{"compound": "PbTiCl6", "space_group": "R3, No. 146", "system": "2D sheet, 1-layer-thick film", "method": "DFT-LDA", "cleavage energy [J/m2]": 0.19}
{"compound": "Bi2Te2Se", "space_group": "R-3m, No. 166", "system": "2D sheet, 1-layer-thick film", "method": "SevenNet-0+D3(BJ) (machine-learned potential)", "cleavage energy [J/m2]": 0.39}